DFT results

Task: estimate the SevenNet-l3i5 (machine-learned potential) result for O3-NaTiO$_{2}$.
Answer: unit-cell volume (hexagonal axes, 12 atoms) 130.9 Å³

Q: What does PET-OMAD-S (machine-learned potential) give for Cs2AuTlI6 in P4/mmm?
A: The unit-cell volume (Z = 1) is 415.6 Å³.

Q: What does GFN1-xTB (tight binding) give for Ga5 In1 P6 in P3m1?
A: The unit-cell volume (Z = 1) is 274.8 Å³ and the volume per atom is 22.90 Å³.

Task: estimate the HSE result for Mg1 S2 V1 in R$\bar{3}$m.
Answer: unit-cell volume (hexagonal axes, Z = 3) 203.0 Å³

Task: estimate the SG4 result for Ag2ZnZrSe4 in Fmm2.
Answer: unit-cell volume 815.4 Å³ and number of formula units Z 4

Task: estimate the GGA-PBE result for CuCo$_{2}$O$_{4}$ spinel.
Answer: unit-cell volume (Z = 8) 536.2 Å³

Task: estimate the HSE result for As3 Cd4 Na1 in R$\bar{3}$m.
Answer: unit-cell volume (hexagonal axes, Z = 3) 595.2 Å³ and volume per atom 24.80 Å³

Task: estimate the r²SCAN result for Cu1 Hf1 In1 Se3 in Cmcm.
Answer: unit-cell volume (24 atoms) 559.4 Å³

Task: estimate the GGA-PBEsol result for ordered Cd$_{0.2}$Hg$_{0.8}$S in I$\bar{4}$.
Answer: unit-cell volume (20 atoms) 507.6 Å³ and volume per atom 25.38 Å³

Task: estimate the r²SCAN+U result for LiVSiO4 in Cmcm.
Answer: unit-cell volume (Z = 4) 272.2 Å³

Task: estimate the GGA-PBEsol result for rock-salt CdS in Fm-3m.
Answer: unit-cell volume (8 atoms) 158.2 Å³ and volume per atom 19.78 Å³

Q: What does r²SCAN+rVV10 give for K2 Pd1 Te2 in Immm?
A: The unit-cell volume is 319.1 Å³ and the number of atoms in the cell is 10.

Q: What does r²SCAN give for Ga2 Ru1 Zn1 in P4/mmm (remark: doubtful: it relaxed to a cell whose proportions differ from the given one's by over 8%)?
A: The unit-cell volume is 55.81 Å³ and the number of formula units Z is 1.

Q: What does GGA-PBEsol give for GaAl4As5 in I-4m2?
A: The unit-cell volume is 456.2 Å³ and the number of formula units Z is 2.

Task: estimate the r²SCAN result for Li1 Ru1 Si1 Ta1 in F$\bar{4}$3m.
Answer: unit-cell volume 218.1 Å³ and number of atoms in the cell 16

Q: What does r²SCAN give for Ni in Fm-3m?
A: The unit-cell volume (4 atoms) is 42.08 Å³.

Q: What does PET-MAD-S 1.6 (machine-learned potential) give for As1 B6 N1 P4 in P3m1?
A: The unit-cell volume is 133.4 Å³ and the number of atoms in the cell is 12.

Q: What does MEAM (force field) give for Co6 Fe4 Mn1 Ni5 in Fmmm?
A: The unit-cell volume is 723.7 Å³ and the number of formula units Z is 4.

Task: estimate the PET-OMAD-S (machine-learned potential) result for Pb1 S4 Sn3 in Pm$\bar{3}$m.
Answer: unit-cell volume 193.2 Å³, number of atoms in the cell 8 and volume per atom 24.15 Å³

Task: estimate the GGA-PBEsol result for Co5 Ni1 in Cmmm.
Answer: unit-cell volume 124.8 Å³ and number of formula units Z 2

Task: estimate the r²SCAN result for Al6 Pt5 Y3 in Immm.
Answer: unit-cell volume (Z = 2) 515.8 Å³

Q: What does GGA-PBE give for P1 Pt2 Sb1 Y2 in R3m?
A: The unit-cell volume (hexagonal axes) is 407.1 Å³ and the number of atoms in the cell is 18.

Q: What does PET-OMAD-S+D3(BJ) (machine-learned potential) give for Au1 Cu1 K2 Se2 in C2/m?
A: The unit-cell volume is 333.6 Å³ and the number of formula units Z is 2.

Q: What does r²SCAN+rVV10 give for elpasolite Cs$_{2}$KYF$_{6}$?
A: The unit-cell volume (40 atoms) is 820.0 Å³.

Q: What does r²SCAN give for Mn2CoAl in F-43m?
A: The unit-cell volume (16 atoms) is 198.9 Å³.

Task: estimate the PET-MAD-S 1.6 (machine-learned potential) result for Cu3 Ge1 in Pm$\bar{3}$m.
Answer: unit-cell volume (4 atoms) 49.56 Å³

Task: estimate the MS-B86bl result for Al4 N3 P1 in Cm.
Answer: unit-cell volume 204.9 Å³, number of formula units Z 2 and volume per atom 12.81 Å³

Q: What does MACE-MPA-0 (machine-learned potential) give for Ir1 O4 W1 in I4$_{1}$md?
A: The unit-cell volume is 279.6 Å³, the number of formula units Z is 4 and the volume per atom is 11.65 Å³.

Q: What does r²SCAN give for In1 Rb1 S4 Y2 in P$\bar{6}$m2?
A: The unit-cell volume (8 atoms) is 212.4 Å³.

Q: What does r²SCAN give for Nb1 O4 Ta1 in P2$_{1}$?
A: The unit-cell volume is 140.5 Å³, the number of formula units Z is 2 and the volume per atom is 11.71 Å³.

Q: What does r²SCAN give for PbCl2 in P4/nmm?
A: The unit-cell volume is 159.1 Å³, the number of atoms in the cell is 6 and the volume per atom is 26.52 Å³.

Task: estimate the r²SCAN+rVV10 result for Nd2Ti2O5Se2 in I4/mmm.
Answer: unit-cell volume (22 atoms) 359.7 Å³